Calculated properties

r2SCAN gives VMoSi (space group #189) an orbital-resolved DOS at EF for V 3d (eV⁻¹ per V atom) of 0.53, an orbital-resolved DOS at EF for Mo 4d (eV⁻¹ per Mo atom) of 0.29 and an orbital-resolved DOS at EF for Si 3p (eV⁻¹ per Si atom) of 0.052.
r2SCAN gives La2Pd3PtSb4 (space group #115) an orbital-resolved DOS at EF for La 5d (eV⁻¹ per La atom) of 0.44, an orbital-resolved DOS at EF for La 4f (eV⁻¹ per La atom) of 0.099, an orbital-resolved DOS at EF for Pd 4d (eV⁻¹ per Pd atom) of 0.20, an orbital-resolved DOS at EF for Pt 5d (eV⁻¹ per Pt atom) of 0.28, an orbital-resolved DOS at EF for Sb 5s (eV⁻¹ per Sb atom) of 0.030 and an orbital-resolved DOS at EF for Sb 5p (eV⁻¹ per Sb atom) of 0.30.
r2SCAN gives Sc2Ni2Rh4P (space group #139) an orbital-resolved DOS at EF for Sc 3d (eV⁻¹ per Sc atom) of 0.12, an orbital-resolved DOS at EF for Ni 3d (eV⁻¹ per Ni atom) of 1.02, an orbital-resolved DOS at EF for Rh 4d (eV⁻¹ per Rh atom) of 0.72 and an orbital-resolved DOS at EF for P 3p (eV⁻¹ per P atom) of 0.11.
r2SCAN predicts that ordered Hf0.5Zr0.5TiP (space group #107) has an orbital-resolved DOS at EF for Hf 5d (eV⁻¹ per Hf atom) of 0.33, an orbital-resolved DOS at EF for Zr 4d (eV⁻¹ per Zr atom) of 0.37, an orbital-resolved DOS at EF for Ti 3d (eV⁻¹ per Ti atom) of 0.79 and an orbital-resolved DOS at EF for P 3p (eV⁻¹ per P atom) of 0.048.
r2SCAN gives Ta5Nb4Au (space group P4/mmm) an orbital-resolved DOS at EF for Ta 5d (eV⁻¹ per Ta atom) of 0.89, an orbital-resolved DOS at EF for Nb 4d (eV⁻¹ per Nb atom) of 0.91 and an orbital-resolved DOS at EF for Au 5d (eV⁻¹ per Au atom) of 0.15.
r²SCAN+U predicts that Sr2Ca6Mn8O21 (space group #1) has an orbital-resolved DOS at EF for Sr 4d (eV⁻¹ per Sr atom) of 0.018, an orbital-resolved DOS at EF for Ca 3d (eV⁻¹ per Ca atom) of 0.006, an orbital-resolved DOS at EF for Mn 3d (eV⁻¹ per Mn atom) of 0.22 and an orbital-resolved DOS at EF for O 2p (eV⁻¹ per O atom) of 0.073.
r2SCAN predicts that La3IrIn3Sn2 (space group P-62m) has an orbital-resolved DOS at EF for La 5d (eV⁻¹ per La atom) of 0.47, an orbital-resolved DOS at EF for La 4f (eV⁻¹ per La atom) of 0.046, an orbital-resolved DOS at EF for Ir 5d (eV⁻¹ per Ir atom) of 0.15, an orbital-resolved DOS at EF for In 5s (eV⁻¹ per In atom) of 0.013, an orbital-resolved DOS at EF for In 5p (eV⁻¹ per In atom) of 0.12 and an orbital-resolved DOS at EF for Sn 5s (eV⁻¹ per Sn atom) of 0.009.
r2SCAN predicts that MnRh2Pt (space group #119) has an orbital-resolved DOS at EF for Mn 3d (eV⁻¹ per Mn atom) of 0.29, an orbital-resolved DOS at EF for Rh 4d (eV⁻¹ per Rh atom) of 0.99 and an orbital-resolved DOS at EF for Pt 5d (eV⁻¹ per Pt atom) of 0.55.